First-principles data

tetragonal Na2ZnGe2Se6 (I4/mcm)
functional: r²SCAN+rVV10
vibrational free energy at 50 K: 26 meV atom⁻¹
vibrational free energy at 100 K: 20 meV atom⁻¹
vibrational free energy at 200 K: -4 meV atom⁻¹
vibrational free energy at 298 K: -40 meV atom⁻¹
vibrational free energy at 600 K: -192 meV atom⁻¹
vibrational free energy at 1000 K: -453 meV atom⁻¹

hexagonal SmMgIn (P-62m), holes in the valence band
functional: r²SCAN + spin-orbit coupling
remark: The undoped crystal's own electrons and holes change the coefficient by 10 μV/K or more up to 10²⁰ per cm³ at 300 K, up to 10²¹ at 600 K and up to 10²¹ at 900 K, and the second set's often at heavier doping and lower temperature too. Those values, of which some even have their sign reversed, hang on the overlap, and on giving electrons and holes the same relaxation time. r2SCAN can close a real gap. In the DFT code and without spin-orbit coupling, HSE06 gives these bands no gap
S at carrier concentration 1e+18 cm⁻³ and T = 600 K: -26 μV/K
S at carrier concentration 1e+19 cm⁻³ and T = 600 K: -25 μV/K
S at carrier concentration 1e+20 cm⁻³ and T = 600 K: -22 μV/K
S at carrier concentration 1e+21 cm⁻³ and T = 600 K: 41 μV/K

rhombohedral AuAlS2 (R-3m), at 300 kelvin
functional: DFT (r2SCAN)
phonon frequency below which 50% of the heat is carried for a grain size of 100 nm: 105 1/cm
phonon frequency below which 90% of the heat is carried for a grain size of 100 nm: 243 1/cm

rhombohedral Ca3Ag2InAl6 (R-3m)
functional: DFT (r2SCAN)
lightness (L*): 82
redness (a*): -2
CIE b*: 0.00
colour coordinate C* (CIELAB): 2

cubic Ba6ZrO8 (Fm-3m)
functional: r²SCAN+rVV10
volume per atom: 21 Å³ per atom

(1 0 0)-oriented tetragonal Nb5Cu4Si4 surface (I4/m), terminated by half a plane of Si over Nb
functional: DFT (r2SCAN)
displacement of surface silicon atoms away from the middle of the slab: -0.02 Å

tetragonal Ti8NiAu3 (P4/mmm)
functional: DFT (r2SCAN)
shortest Ti–Ni distance: 2.61 Å
smallest titanium–titanium separation d_min: 2.80 Å
shortest Ti–Au distance: 2.84 Å

orthorhombic BaSrRhH5 (Imm2), +1.2% [100] uniaxial strain
functional: vdW-DF-cx
energy relative to the unstrained structure: 0.343 meV atom⁻¹
stress along the uniaxial loading direction (positive for tension): 0.611 GPa

monoclinic Lu2BeO4 (C2/m)
functional: hybrid DFT (HSE06)
calculated direct band gap: 4.80 eV

monoclinic Ti4C3 (C2/m)
functional: DFT (r2SCAN)
square root of the Fermi-surface average of v_F²: 3.48 10⁵ m/s

tetragonal Yb2SnGe2 (P4/mbm)
functional: DFT (r2SCAN)
Re(ε) at 633 nm: 1.9
imaginary part of the dielectric constant at a wavelength of 633 nm: 24

triclinic C22H36N6NiO2S4 (P-1)
functional: hybrid DFT (HSE06)
calculated direct band gap: 2.27 eV
calculated E_gap with SO coupling: 2.21 eV

AlVO3 (P21/m)
functional: r²SCAN+U
rms vibrational amplitude of O in the a direction at 298 K: 0.069 Å
u_rms(O) along b at 298 K: 0.068 Å
rms displacement of O along c at 298 K: 0.072 Å

monoclinic NiFe2(PO4)2 (P2_1/c)
functional: hybrid DFT (HSE06)
calculated direct band gap: 3.56 eV

orthorhombic InGaO3 (Cmc2_1)
functional: HSE06+D3
crystallographic density Dx: 6.071 g/cm^3
mean nearest-neighbour distance: 1.905 Å
length of lattice vector a: 3.249 Å
lattice parameter b: 15.19 Å
unit-cell parameter c: 5.156 Å
mean distance between the O site and its first-shell neighbors: 2.005 Å

Y4SiSb2 (I-42d), 121Sb Mössbauer spectrum
functional: r²SCAN+rVV10
chemical isomer shift of antimony with respect to InSb: 1.63 mm/s